Calculations on ZrMo2O8 [No. 12] (+2.25% shear, axes [100] and [010]) with r2SCAN+rVV10 yield a calculated smallest direct gap of 3.464 eV.